## crystal of GaAs with zinc doping of 10^20.3 per cm³, thermally annealed at 475 °C following 950 °C growth at anion share 0.6 under hydrogen at 10^−1 bar
VASP (PBEsol with hybrid band edges) results
remark: in holes, at the solubility limit
base-10 logarithm of the doping limit per cm³: 20.20

## (Be, Te)-codoped GaAs (10^19.85 and 10^18.8 cm⁻³, respectively) grown at 1000 °C with anion share 0.65 under a hydrogen partial pressure of 10^−1 bar and post-annealed at 475 °C
HSE (33% exact exchange) defect energies in mass action results
remark: in holes, at the solubility limit
base-10 logarithm of the doping limit per cm³: 20.15